When Na2LiCu3C6 (R32) is calculated with optB86b-vdW (remark: doubtful: it includes the strain energy of another functional's geometry), the heat of formation is 0.34 eV atom⁻¹.